When a film of TiSi2 (111) [Fddd] on SnO2 (110) is calculated with r²SCAN+rVV10, the shortest distance across is 1.72 Å and the interface dipole is -1.43 eV.